Simulation summary

At the r2SCAN+rVV10 with HSE06 band edges level, a native Er interstitial in Er2MgSe4 (Fd-3m) (remark: further charges may be stable) shows a ZPL for capture of a valence-band hole (initial charge state +2) of 1.62 eV, an E_rel (h⁺ capture at q = +2) of 0.22 eV, a PL band maximum ħω_max for radiative capture of a VBM hole in charge state +2 of 1.41 eV and a full width at half maximum of the emission band at 300 K for hole capture at charge +2 of 0.25 eV. According to r2SCAN with HSE06 band edges, a vacancy on the Te sublattice in lanthanum oxytelluride (La2O2Te) (I4/mmm) (remark: further charges may be stable) has a ZPL for capture of a valence-band hole (initial charge state +1) of 1.62 eV, an E_rel (h⁺ capture at q = +1) of 0.41 eV, a mean phonon energy of the q → q + 1 hole-capture transition with q = +1 of 31 meV, a lower-bound Huang-Rhys factor for capture of a hole by the defect with charge +1 of 13.3, a classical hole capture barrier (q = +1) of 0.90 eV and a PL band maximum ħω_max for radiative capture of a VBM hole in charge state +1 of 1.21 eV. At the r2SCAN+rVV10 with HSE06 band edges level, a vacancy on the Se sublattice in ordered Sr0.5Ca0.5Te0.5Se0.5 (R3m) (remark: further charges may be stable) shows a zero-phonon energy for electron capture at a centre of charge +2 of 1.59 eV, a lattice relaxation energy for electron capture by the +2 charge state of 0.44 eV, a ⟨ħω⟩ (e⁻ capture, initial q = +2) of 18 meV, a HR factor S, lower limit (e⁻ capture, charge state +2) of 24.8, a classical NMP barrier (e⁻ capture, initial charge state +2) of 0.76 eV and an emission maximum assuming radiative electron capture by a center of charge +2 of 1.15 eV. According to HSE06 hybrid DFT, La on Si's site in 3C-SiC (F-43m) has a ZPL for capture of a valence-band hole (initial charge state -1) of 1.35 eV, an E_rel (h⁺ capture at q = -1) of 0.49 eV, a mean phonon energy of the q → q + 1 hole-capture transition with q = -1 of 58 meV, a lower-bound Huang-Rhys factor for capture of a hole by the defect with charge -1 of 8.5, a classical hole capture barrier (q = -1) of 0.38 eV and a PL band maximum ħω_max for radiative capture of a VBM hole in charge state -1 of 0.86 eV. According to r2SCAN with HSE06 band edges, Cl incorporated on the O sublattice in magnesite (magnesium carbonate) (R-3c) has a ZPL for capture of a valence-band hole (initial charge state 0) of 4.53 eV, an E_rel (h⁺ capture at q = 0) of 2.21 eV, a mean phonon energy of the q → q + 1 hole-capture transition with q = 0 of 88 meV, a lower-bound Huang-Rhys factor for capture of a hole by the defect with charge 0 of 25.1, a classical hole capture barrier (q = 0) of 0.61 eV and a PL band maximum ħω_max for radiative capture of a VBM hole in charge state 0 of 2.32 eV. According to r2SCAN with HSE06 band edges, a vacancy on the Ca sublattice in Ca3B2N4 (Pnnm) (2a (0, 0, 0)) (remark: further charges may be stable) has a zero-phonon energy for electron capture at a centre of charge -1 of 2.85 eV, a lattice relaxation energy for electron capture by the -1 charge state of 0.69 eV, a ⟨ħω⟩ (e⁻ capture, initial q = -1) of 72 meV, a HR factor S, lower limit (e⁻ capture, charge state -1) of 9.6, a classical NMP barrier (e⁻ capture, initial charge state -1) of 1.67 eV and an emission maximum assuming radiative electron capture by a center of charge -1 of 2.15 eV. According to r2SCAN with HSE06 band edges, interstitial O in Cu2MgO4 (I41/a) has a zero-phonon energy for electron capture at a centre of charge +1 of 1.11 eV, a lattice relaxation energy for electron capture by the +1 charge state of 0.63 eV, a ⟨ħω⟩ (e⁻ capture, initial q = +1) of 34 meV, a HR factor S, lower limit (e⁻ capture, charge state +1) of 18.9, a classical NMP barrier (e⁻ capture, initial charge state +1) of 0.09 eV and an emission maximum assuming radiative electron capture by a center of charge +1 of 0.48 eV. At the r2SCAN with HSE06 band edges level, Cu in an interstitial position in beta-tellurium trioxide (remark: further charges may be stable) shows a zero-phonon energy for electron capture at a centre of charge +3 of 1.67 eV, a lattice relaxation energy for electron capture by the +3 charge state of 0.80 eV, a ⟨ħω⟩ (e⁻ capture, initial q = +3) of 55 meV and a HR factor S, lower limit (e⁻ capture, charge state +3) of 14.7.